Computed values

| Compound | Symmetry | Functional | Result |
|---|---|---|---|
| Ba2HfSnO6 | Fm-3m | r2SCANh | unit-cell volume 568.8 Å³; number of formula units Z 4 |
| Au3Pb | Pm-3m | PET-OMAD-S (machine-learned potential) | volume of the conventional unit cell (Z = 1) 78.40 Å³ |
| In4AuSb2As3 | Imm2 | PBEsol | conventional cell volume (Z = 2) 591.8 Å³ |
| Fe2Ni | I4/mmm | MACE-MPA-0 (machine-learned potential) | unit cell volume (Z = 2) 69.57 Å³ |
| BaSn3O4 | P-62c | HSE06 | volume of the conventional unit cell 312.7 Å³; number of formula units Z 2; volume per atom 19.54 Å³ |
| wurtzite ZnO | P63mc | PBE+D3(BJ) | conventional cell volume 48.54 Å³; number of atoms in the cell 4 |
| Cd6SnS3Se4 | Cm | MACE-MPA-0 (machine-learned potential) | unit-cell volume (Z = 2) 644.9 Å³ |
| ordered Ga1.5In0.5O3 | R3 | PBE | unit cell volume (hexagonal axes, 30 atoms) 323.8 Å³; volume per atom 10.79 Å³ |
| Li3Ac2InPb4 | P-4m2 | r2SCAN | volume of the unit cell (10 atoms) 269.0 Å³; volume per atom 26.90 Å³ |
| LaRuAsO | P4/nmm | mBEEF | unit cell volume 144.8 Å³; number of formula units Z 2; volume per atom 18.09 Å³ |
| Na3BiNi2O6 | C2/m | PBE+U | unit cell volume 282.7 Å³; number of atoms in the cell 24; volume per atom 11.78 Å³ |
| Ag3Rh3Ni6Al4 | Cm | r2SCAN | unit cell volume (32 atoms) 417.4 Å³ |